First-principles data

1. La3 N6 Ta2 [I4/mmm]: DFT (r2SCAN) net moment per formula unit 0.00 μB
2. gold monosulfide [C2/m]: r2SCAN+rVV10 total magnetic moment 0.00 μB per formula unit
3. Sm2Zr2O7 [Fd-3m]: DFT (r2SCAN) (remark: 4f moments left out) total magnetic moment 0.00 μB per formula unit
4. Ga16 O24 S1 Se3 W2 [Pm]: HSE06+D3 total magnetic moment per formula unit 0.00 μ_B
5. Ag1 Ni1 Rh2 [I4/mmm]: DFT-PBEsol (remark: another spin order may be lower) total spin moment 1.35 μB per formula unit
6. iron diboride [Pmmn]: DFT (r2SCAN) magnetic moment 0.00 μB/formula unit
7. F6 Sn1 Ti1 [R-3]: r2SCAN+rVV10 total magnetic moment per formula unit 0.00 μ_B
8. C1 Co2 Mn6 N1 [P4/mmm]: DFT-PBE (remark: another spin order may be lower) total magnetic moment per formula unit 18.60 μB
9. S2 Sn1 Te2 V1 [P3m1]: DFT (LDA) net moment per formula unit 0.31 μB
10. MoFe2Al [Fm-3m]: DFT-PBEsol (remark: other calculations of this phase find no net moment) total spin moment 0.79 μB per formula unit
11. Te6 Th1 Zr1 [Pm]: r2SCAN+D4 net magnetic moment 0.00 μB per formula unit
12. Ca2 Cd2 O12 Si3 Zr1 [I41/acd]: DFT (r2SCAN) total spin moment 0.00 μB/formula unit
13. Pu2SOH2 [P-4m2]: DFT-PBEsol (remark: another spin order may be lower) magnetic moment 10.00 μB/formula unit
14. DyAu2In [Fm-3m]: HISS (remark: other calculations of this phase find no net moment) magnetic moment 5.08 μB/formula unit
15. Cl5 Ni1 Tl3 [Cmcm]: r2SCAN+U total spin moment per formula unit 0.00 μB
16. Be1 S7 Tm4 [P63]: hybrid DFT (HSE06) (remark: 4f moments left out) magnetic moment per formula unit 0.00 μB